DFT results

| compound | symmetry | method | result |
|---|---|---|---|
| 2H delafossite silver aluminate | - | r2SCAN | Bader partial charge averaged over Ag sites 0.52 e; Bader partial charge averaged over Al sites 2.58 e; Bader partial charge averaged over O sites -1.55 e |
| Cu4BrCl5 | Pmmn | r²SCAN+U | Bader partial charge averaged over Cu sites 0.81 e; Bader partial charge averaged over Br sites -0.48 e; Bader partial charge averaged over Cl sites -0.56 e |
| TaSbO4 | Pnna, no. 52 | r2SCAN | Bader partial charge averaged over Ta sites 3.06 e; Bader partial charge averaged over Sb sites 2.04 e; Bader partial charge averaged over O sites -1.27 e |
| CuNi3Ca2Sb4 | P-4m2, no. 115 | r2SCAN | Bader partial charge averaged over Ca sites 1.43 e; Bader partial charge averaged over Ni sites -0.40 e; Bader partial charge averaged over Cu sites -0.12 e; Bader partial charge averaged over Sb sites -0.38 e |
| zinc selenite (ZnSeO3) | Pnma, no. 62 | r2SCAN | Bader partial charge averaged over Zn sites 1.41 e; Bader partial charge averaged over Se sites 2.08 e; Bader partial charge averaged over O sites -1.16 e |
| Cs3Ge2Cl7 | I4/mmm | r²SCAN+rVV10 | Bader partial charge averaged over Cs sites 0.87 e; Bader partial charge averaged over Ge sites 1.17 e; Bader partial charge averaged over Cl sites -0.71 e |
| In14Ca13 | C2/m, no. 12 | r2SCAN | Bader partial charge averaged over Ca sites 1.32 e; Bader partial charge averaged over In sites -1.22 e |
| In6HgTe4 | P-1, no. 2 | r²SCAN+rVV10 | Bader partial charge averaged over Hg sites -0.28 e; Bader partial charge averaged over In sites 0.52 e; Bader partial charge averaged over Te sites -0.72 e |